When Pb2B2O5 [No. 1] is calculated with DFT-r2SCAN (remark: signs depend on the cell's orientation), the electro-optic coefficient r51 is -1.62 pm/V, the electro-optic coefficient r23 is -1.27 pm/V, the electro-optic coefficient r63 is -0.78 pm/V, the electro-optic coefficient r11 is -0.75 pm/V, the electro-optic coefficient r21 is 0.68 pm/V and the electro-optic coefficient r52 is -0.55 pm/V.
When holes in C4H14O6P2Sn [No. 14] is calculated with HSE06 + spin-orbit coupling (remark: The holes are so heavy that they may hop rather than move in bands, which the calculation assumes), the maximum power factor divided by relaxation time at 300 K is 6.8 ×10¹⁰ W/(m K² s), the maximum power factor divided by relaxation time at 600 K is 7.7 ×10¹⁰ W/(m K² s) and the maximum power factor divided by relaxation time at 900 K is 7.1 ×10¹⁰ W/(m K² s).
We ran DFT-r2SCAN on YPd4CuZn2 [No. 166] and found that its σ_abs/V for a small spherical nanoparticle in water at λ = 400–700 nm is 21 μm²/μm³ and its σ_abs/V for a small spherical nanoparticle in water at λ = 700–1350 nm is 5.0 μm²/μm³.
We ran vdW-DF-C09 on a sheet of MgPb2I6 [C2/m] (3 layers) and found that its surface ionization potential is 6.17 eV.
We ran DFT-PBEsol on Sc3Pt2Ga [Immm] (+0.5% biaxial strain in the (010) plane) and found that its DOS near EF (about ±0.2 eV) is 0.543 states/eV per atom, its elastic strain energy is 0.341 meV per atom and its average in-plane normal stress (+ tensile, − compressive) is 0.723 GPa.
We ran DFT-r2SCAN on Y3FeSb [Pm-3m] and found that its lowest zone-center optical phonon frequency (negative if imaginary) is 72.36 cm^-1.
We ran r2SCAN+U on Ba3MgPu2O9 [P-3m1] and found that its largest magnetic moment from the spin density integrated over an atomic sphere is 2.74 μB and its altermagnetic stabilisation energy, min E_other − min EAM is -0.2 meV per magnetic atom.
When K2MoBr5Cl [No. 5] is calculated with r2SCAN+U+rVV10, the mean atoms-in-molecules (AIM) charge on K is 0.88 e, the mean atoms-in-molecules (AIM) charge on Mo is 1.78 e, the mean atoms-in-molecules (AIM) charge on Br is -0.58 e and the mean atoms-in-molecules (AIM) charge on Cl is -0.62 e.